formula	theory	remark	result
molybdenum (100) on a boron (01-12) substrate	r²SCAN+rVV10	this method failed a lab check: work of separation	separation work 4.87 J/m^2
zinc fluoride (110) on an InGaSb2 (100) [zincblende (110)] substrate, coincidence cell 2	r²SCAN+rVV10	-	separation work 0.392 J/m^2; shortest distance across the interface 2.31 Å; interface dipole barrier 0.436 eV